DFT results

With DFT (LDA), we obtain for a neutral S vacancy (next to 4 Cd and 2 Sn) in Cd7SnS2Se6 (P1) (32-atom cell, from the pure elements) (remark: doubtful: it includes the strain energy of another functional's geometry) a formation energy E_f of 2.07 eV.